ordered Hf₀.₅Zr₀.₅S₂, 2D form, uniaxial strain of +3% in the sheet plane, transverse to the shortest primitive vector | optB88-vdW | computed minimum direct band gap: 1.201 eV
tetragonal double perovskite Sr₂CdWO₆ | r²SCAN | formation energy: -2.62 eV atom⁻¹
MgAgP (space group F-43m, no. 216) | PET-OMAD-S (machine-learned potential) | lowest Γ-point phonon frequency excluding acoustic modes (imaginary reported as negative): 167.6 cm-1
GeCoSi (space group F-43m, no. 216) | vdW-DF-cx | formation energy: -0.25 eV atom⁻¹